First-principles data

Na₂HgC₂O₆ in R3̄
functional: r2SCAN
bulk modulus: 64 GPa

MnFeV4O12 in C2
functional: r²SCAN+U
bulk modulus: 58 GPa

calcium nitride chloride in R3̄m
functional: r²SCAN+rVV10
bulk modulus: 68 GPa

calcium arsenate in P2₁/c
functional: r²SCAN+rVV10
bulk modulus: 66 GPa